DFT results

Crystal, Theory, Remark, Result
film of Al3Sc(111) on LaOCl(001), r²SCAN+rVV10 with HSE06 band edges, -, n-type Schottky barrier 1.62 eV
Al(110) [Fm-3m] on top of Sc2Te3(001) [Fddd], r²SCAN+rVV10 with HSE06 band edges, this method failed a lab check: a barrier's change between two metals on one substrate, n-type Schottky barrier 0.168 eV; p-type Schottky barrier 0.161 eV
CoSi2/InP(110) Schottky contact, r²SCAN with HSE06 band edges, this method failed a lab check: a barrier's change between two contacts on one III–V crystal; this method failed a lab check: a barrier's change between two nitrides or other such compounds on Si or Ge, n-type Schottky barrier 0.43 eV; p-type Schottky barrier 0.90 eV
In(101) [I4/mmm] on top of SrGa2Te4(010) [Cccm], r²SCAN+rVV10 with HSE06 band edges, this method failed a lab check: a barrier's change between two metals on one substrate, n-type Schottky barrier 0.01 eV; p-type Schottky barrier 0.84 eV